Sc$_2$CaS$_4$ [Pnma], Mg incorporated on the Sc sublattice, Wyckoff 4c, x = 0.06, y = 0.25, z = 0.39, in the chemical potential limit that most favors the defect
functional: r2SCAN with HSE06 band edges
remark: further charges may be stable
formation energy at the VBM for charge state +1: 1.08 eV
formation energy at the VBM for charge state -1: 1.34 eV